Calculated properties

With MS-PBEl, we obtain for a neutral Sc vacancy in Sc3Ir2In3 (P-62m) (24-atom cell, from the pure elements) (remark: doubtful: it includes the strain energy of another functional's geometry) a defect formation energy of 4.00 eV.